{"formula": "4H-SiC covered by Al0.6Hf0.4O1.7", "xc": "DFT (r2SCAN)", "remark": "a learned potential made the glass", "gate insulator density ρ_ins [g/cm^3]": 5.740, "ion-clamped dielectric constant of the insulator": 3.253}